First-principles data

* Ba2SrSn2O7 (I4/mmm): PBEsol unit cell volume (24 atoms) 359.7 Å³, volume per atom 14.99 Å³
* LiHf2N3 (Immm): r2SCAN unit cell volume 135.7 Å³, number of formula units Z 2
* CsYbI3 (Pnma): r2SCAN+rVV10 unit cell volume 882.6 Å³, number of atoms in the cell 20
* MgCdZnTe2Se (C2): PBEsol unit cell volume 707.9 Å³, number of formula units Z 4